Calculated properties

Within r2SCAN, Cd2P4SiSn (#82) is found to have a conventional cell volume of 373.0 Å³, a number of formula units Z of 2 and a volume per atom of 23.31 Å³. ordered Mg0.5Hg0.5S (#122) was studied in r²SCAN+rVV10, where its conventional cell volume (16 atoms) equals 381.9 Å³. Ba2CuAgN (barium copper silver nitride) (#123) was studied in optB88-vdW, where its conventional cell volume (5 atoms) equals 124.2 Å³ and its volume per atom equals 24.85 Å³. Within MACE-MPA-0 (machine-learned potential), ordered Ba0.5Sr0.5HfO3 (#25) is found to have a conventional cell volume of 145.2 Å³ and a number of atoms in the cell of 10. monticellite (calcium magnesium orthosilicate) was studied in r2SCAN, where its conventional cell volume (Z = 4) equals 339.9 Å³ and its volume per atom equals 12.14 Å³. Within r2SCAN, magnesium thioaluminate (MgAl2S4) (#227) is found to have a conventional cell volume of 1056 Å³ and a number of formula units Z of 8. Within PBEsol, BrF2I3K2 (#107) is found to have a conventional cell volume (16 atoms) of 502.5 Å³ and a volume per atom of 31.41 Å³. Within SevenNet-l3i5 (machine-learned potential), C8Si5W3 (#156) is found to have a conventional cell volume (Z = 1) of 181.1 Å³. Within r2SCAN, Ni5ZnTe2 (nickel zinc telluride) (#139) is found to have a conventional cell volume (16 atoms) of 270.4 Å³. Within r²SCAN+rVV10, Tl3YSe3 (P21/m) is found to have a conventional cell volume (14 atoms) of 438.5 Å³. Within PBEsol, ordered In0.25Ga0.25Al0.5P0.5Sb0.5 (#6) is found to have a conventional cell volume (8 atoms) of 204.6 Å³ and a volume per atom of 25.58 Å³. dipotassium oxide (K2O) (#141) was studied in r2SCAN, where its conventional cell volume (12 atoms) equals 351.1 Å³.